DFT results

1. CdS7Zn6 (space group R3m): PET-OMat-S (machine-learned potential) (remark: without LO-TO splitting) highest zone-center phonon frequency 331 cm-1
2. Co6PtY12 (space group Im-3): r²SCAN field gradient Vzz (Y) -4.29 ×10²¹ V/m², field gradient's asymmetry (Y) 0.67, field gradient Vzz (Co) 5.08 ×10²¹ V/m², field gradient's asymmetry (Co) 0.68, quadrupole coupling size (Co) 51.6 MHz, highest NQR line (Co) 10.5 MHz
3. AgAu6V (space group P4/mmm): r²SCAN resistivity times mean free path along worst axis 36.0 ×10⁻¹⁶ Ω m²
4. O8SnTi3 (space group Immm), holes: r2SCAN + SOC Seebeck coefficient at 600 K (doping 1e+18 per cm³) 668 μV/K, Seebeck coefficient at 600 K (doping 1e+19 per cm³) 470 μV/K, Seebeck coefficient at 600 K (doping 1e+20 per cm³) 275 μV/K, Seebeck coefficient at 600 K (doping 1e+21 per cm³) 105 μV/K
5. AgCrH6Rb2 (space group P-3m1): r²SCAN energy above hull 47 meV/atom, cohesive energy 2.34 eV/atom, density 3.39 g/cm³
6. PdSi on InAs(110): r2SCAN with HSE06 band edges (remark: this method failed a lab check: a barrier's change between two contacts on one III–V crystal; this method failed a lab check: a barrier's change between two nitrides or other such compounds on Si or Ge) electron barrier -0.457 eV, hole barrier 0.707 eV
7. BrOSr (space group C2/m), on the lattice of CaOBr: HSE06+D3 (remark: without LO-TO splitting) highest zone-center phonon frequency 963 cm-1
8. BiInS2 (space group C2/m): r2SCAN+rVV10 interband ε2 (3 eV) 10, interband ε2 (5 eV) 10
9. Heusler Fe2SnV: r²SCAN states at the Fermi level 0.48 per eV per atom
10. V2FePt3 (space group Cmmm), (131) surface, ending in V2FePt3 over V2FePt3: r²SCAN surface energy 2.09 J/m2
11. Fe6Mn (space group C2/m): SevenNet-l3i5 (machine-learned potential) (remark: not the ground state) formation energy -0.04 eV/atom
12. Ag3CuIn4Te8 (space group P-4): r2SCAN+rVV10 mean on site force constant (Ag) 54 N/m, mean on site force constant (Cu) 58 N/m, mean on site force constant (In) 112 N/m, mean on site force constant (Te) 111 N/m